compound	symmetry	theory	width of the photon-energy interval showing hyperbolic behaviour [eV]	CIE 1976 a,b chroma	color coordinate L*	a* value	yellowness (b*)	smallest principal value of ħω_p [eV]
Zr3AlC2 MAX phase	P63/mmc	r2SCAN+rVV10	0.00	1	73	-1	0.0	1.73
hexagonal MnNi2Te3	P63/mmc	r2SCAN+rVV10	0.00	9	75	2	9	1.85
ScGe2	Cmcm	DFT-r2SCAN	0.00	4	78	4	1	4.25
tetragonal Cu2In9N6O2	I-4m2	DFT-r2SCAN	0.18	6	55	4	4	1.26
tetragonal Cu2RuZn5	I4/mmm	DFT-r2SCAN	0.00	7	75.2	6	-4	4.06